First-principles data

[r²SCAN] Sr3Au2Zn9 (Immm): reflectance at 450 nm = 64 %, reflectance at 550 nm = 61 %, reflectance at 633 nm = 68 %, reflectance at 650 nm = 69 %
[r²SCAN] ScAg3Zn8 (P3m1): reflectance at 450 nm = 58 %, reflectance at 550 nm = 62 %, reflectance at 633 nm = 65 %, reflectance at 650 nm = 65 %
[r²SCAN] Y2Ag3Au2 (Cmmm): reflectance at 450 nm = 52 %, reflectance at 550 nm = 58 %, reflectance at 633 nm = 58 %, reflectance at 650 nm = 58 %
[r²SCAN] LaAg10Zn2 (Fmmm): reflectance at 450 nm = 67 %, reflectance at 550 nm = 73 %, reflectance at 633 nm = 76 %, reflectance at 650 nm = 76 %
[r²SCAN] VB (I41/amd): reflectance at 450 nm = 52 %, reflectance at 550 nm = 53 %, reflectance at 633 nm = 53 %, reflectance at 650 nm = 53 %
[r²SCAN] YBi2Cu2O4Se2 (I4/mmm): reflectance at 450 nm = 25 %, reflectance at 550 nm = 24 %, reflectance at 633 nm = 23 %, reflectance at 650 nm = 23 %
[r²SCAN] Ba3Pd4P4 (C2/m): reflectance at 450 nm = 29 %, reflectance at 550 nm = 33 %, reflectance at 633 nm = 38 %, reflectance at 650 nm = 38 %
[r²SCAN] Ba2CuZn3Ga4 (P-4m2): reflectance at 450 nm = 51 %, reflectance at 550 nm = 53 %, reflectance at 633 nm = 59 %, reflectance at 650 nm = 61 %
[r²SCAN] La2RuAgIn (P21/m): reflectance at 450 nm = 53 %, reflectance at 550 nm = 54 %, reflectance at 633 nm = 56 %, reflectance at 650 nm = 56 %
[r²SCAN] FeNi2InN (P4/mmm): reflectance at 450 nm = 40 %, reflectance at 550 nm = 41 %, reflectance at 633 nm = 43 %, reflectance at 650 nm = 44 %
[r²SCAN] Zr2RhAs (Amm2): reflectance at 450 nm = 54 %, reflectance at 550 nm = 54 %, reflectance at 633 nm = 53 %, reflectance at 650 nm = 54 %
[r²SCAN] La3Rh7Pt2 (R-3m): reflectance at 450 nm = 57 %, reflectance at 550 nm = 60 %, reflectance at 633 nm = 64 %, reflectance at 650 nm = 64 %
[r²SCAN] NbCuSi (Pnma): reflectance at 450 nm = 49 %, reflectance at 550 nm = 50 %, reflectance at 633 nm = 49 %, reflectance at 650 nm = 49 %
[r²SCAN] Nb2RhAl3 (P63/mmc): reflectance at 450 nm = 52 %, reflectance at 550 nm = 49 %, reflectance at 633 nm = 53 %, reflectance at 650 nm = 54 %
[r²SCAN] HfRh2 (Pnma): reflectance at 450 nm = 47 %, reflectance at 550 nm = 52 %, reflectance at 633 nm = 55 %, reflectance at 650 nm = 54 %
[r²SCAN] GaNb2S4 (Imm2): reflectance at 450 nm = 42 %, reflectance at 550 nm = 37 %, reflectance at 633 nm = 34 %, reflectance at 650 nm = 33 %
[r²SCAN] Nb6NiRu (Pm-3): reflectance at 450 nm = 65 %, reflectance at 550 nm = 66 %, reflectance at 633 nm = 68 %, reflectance at 650 nm = 68 %
[r²SCAN] LaFe3Al2 (P6/mmm): reflectance at 450 nm = 52 %, reflectance at 550 nm = 60 %, reflectance at 633 nm = 56 %, reflectance at 650 nm = 56 %
[r²SCAN] La2PdSn3 (Cm): reflectance at 450 nm = 50 %, reflectance at 550 nm = 53 %, reflectance at 633 nm = 56 %, reflectance at 650 nm = 56 %
[r²SCAN] CaLaZn2Si2 (P-3m1): reflectance at 450 nm = 40 %, reflectance at 550 nm = 50 %, reflectance at 633 nm = 50 %, reflectance at 650 nm = 50 %
[r²SCAN] Li4CuZnGa2 (P-4m2): reflectance at 450 nm = 14 %, reflectance at 550 nm = 86 %, reflectance at 633 nm = 91 %, reflectance at 650 nm = 91 %
[r²SCAN] HfPt6Cu5 (Cmmm): reflectance at 450 nm = 53 %, reflectance at 550 nm = 53 %, reflectance at 633 nm = 57 %, reflectance at 650 nm = 58 %
[r²SCAN] Ir2ZrAl (P4/mmm): reflectance at 450 nm = 48 %, reflectance at 550 nm = 45 %, reflectance at 633 nm = 43 %, reflectance at 650 nm = 43 %
[r²SCAN] Fe2IrB (Cmcm): reflectance at 450 nm = 57 %, reflectance at 550 nm = 59 %, reflectance at 633 nm = 58 %, reflectance at 650 nm = 58 %
[r²SCAN] La2YC6 (C2/m): reflectance at 450 nm = 19 %, reflectance at 550 nm = 71 %, reflectance at 633 nm = 85 %, reflectance at 650 nm = 86 %
[r2SCAN+rVV10] Ag2SnBi (Pbcm): reflectance at 450 nm = 75 %, reflectance at 550 nm = 77 %, reflectance at 633 nm = 79 %, reflectance at 650 nm = 79 %
[r²SCAN] Sc4Pt2ZnGa (R-3m): reflectance at 450 nm = 35 %, reflectance at 550 nm = 31 %, reflectance at 633 nm = 35 %, reflectance at 650 nm = 39 %
[r²SCAN] Ta2BSb (P63/mmc): reflectance at 450 nm = 43 %, reflectance at 550 nm = 47 %, reflectance at 633 nm = 56 %, reflectance at 650 nm = 57 %
[r²SCAN] Cu6AuGe (P-6m2): reflectance at 450 nm = 61 %, reflectance at 550 nm = 68 %, reflectance at 633 nm = 75 %, reflectance at 650 nm = 76 %
[r²SCAN] VPdAu (I4mm): reflectance at 450 nm = 60 %, reflectance at 550 nm = 52 %, reflectance at 633 nm = 54 %, reflectance at 650 nm = 55 %
[r2SCAN+rVV10] BiSnSe (Cm): reflectance at 450 nm = 59 %, reflectance at 550 nm = 56 %, reflectance at 633 nm = 57 %, reflectance at 650 nm = 57 %
[r²SCAN] MnFe8 (I4/mmm): reflectance at 450 nm = 54 %, reflectance at 550 nm = 59 %, reflectance at 633 nm = 60 %, reflectance at 650 nm = 60 %